Within PBE0, MgIrO4 (Cmmm) is found to have a total magnetic moment of 1.00 μB per formula unit. LiCoSiO4 (Imma) was studied in r2SCAN+U, where its total magnetic moment equals 0.00 μB per formula unit. Within r2SCAN+rVV10, MoBr2F (Pmmn) is found to have a total magnetic moment of 0.00 μB per formula unit. BaCu2RhF8 (C2/m) was studied in DFT (r2SCAN), where its total magnetic moment equals 1.00 μB per formula unit. Within DFT (PBEsol), CoAu2Pd (P4/mmm) (remark: another spin order may be lower) is found to have a total magnetic moment of 1.97 μB per formula unit. Within r2SCANh, Mg16Ti7SnO32 (C2) is found to have a total magnetic moment of 0.00 μB per formula unit. Cu2SiTe3 (C2221) was studied in DFT (r2SCAN), where its total magnetic moment equals 0.00 μB per formula unit. Within r2SCAN+rVV10, NiCu2GeP4 (I-4) is found to have a total magnetic moment of 0.00 μB per formula unit. NaLuO2 (Fd-3m) was studied in r2SCAN+rVV10, where its total magnetic moment equals 0.00 μB per formula unit. Within DFT (r2SCAN), Li3Al2CrO6 (C2/m) is found to have a total magnetic moment of 0.00 μB per formula unit. Within r2SCAN+rVV10, MgAl6As4Se4 (F-43m) is found to have a total magnetic moment of 0.00 μB per formula unit. IrZnGa (Pnma) was studied in DFT (r2SCAN), where its total magnetic moment equals 0.00 μB per formula unit. Hf4CoPd11 (C2/m) was studied in DFT (r2SCAN) (remark: the magnetic order is undecided), where its total magnetic moment equals 0.90 μB per formula unit. LiCaLuAu (F-43m) was studied in DFT (r2SCAN), where its total magnetic moment equals 0.00 μB per formula unit. Na3MnCAsO7 (P21/m) was studied in optB86b-vdW (remark: another spin order may be lower), where its total magnetic moment equals 5.00 μB per formula unit. Ta3NbO4(AsO4)4 (P4) was studied in DFT (r2SCAN), where its total magnetic moment equals 0.00 μB per formula unit.